DFT results

HSE06 run on CaMn2As2 (space group P-3m1) finished: calculated lowest direct bandgap = 2.14 eV, calculated band gap including spin-orbit coupling = 0.95 eV
r2SCAN with HSE06 band edges run on C49-TiSi2 in contact with 4H-SiC(000-1) (remark: this method failed its lab check) finished: barrier height ΦBn = 0.62 eV, barrier height ΦBp = 2.52 eV
r²SCAN run on AgPd3Pt2 (space group P4/mmm) finished: Curie point = 181 K, mean-field ordering temperature = 262 K, Curie–Weiss temperature = 260 K, spin wave (SW) bandwidth WSW = 519 meV
r2SCAN+rVV10 run on F-43m InAs(111)A on R-3m GeSb2Te4(0001) finished: ideal work of separation = 0.400 J/m^2, shortest interatomic distance across the interface = 3.17 Å
r2SCAN+rVV10 run on C19H13N (space group P-1) finished: nearest-neighbour C–H distance = 1.08 Å, nearest-neighbour C–N distance = 1.32 Å, minimum C–C interatomic distance = 1.37 Å
r2SCAN+U run on BiF6LiMn (space group P-31c) finished: largest sphere-integrated spin magnetic moment = 4.25 μB
r²SCAN run on B10Ba3Br2O17 (space group C2/c) finished: hole mass along the b-axis = 6.6 mₑ, hole mass along the a-axis = 11 mₑ
r²SCAN run on SrY4Zn5 (space group P4/mmm) finished: worst-axis ρ0λ = 37.6 ×10⁻¹⁶ Ω m²